DFT results

| formula | space group | method | remark | result |
|---|---|---|---|---|
| bilayer La2GeI2 (space group 166) | - | r2SCAN+rVV10 | this method failed a lab check: normal stiffness | normal traction–separation stiffness 30.0 GPa/nm |
| CuTiS2 | R3m | r²SCAN | - | electronic density of states at the Fermi level N(EF) 0.27 per eV per atom |